WMoPd4 [P4/mmm] | EAM (force field) | cell volume V 95.63 Å³ | number of formula units Z 1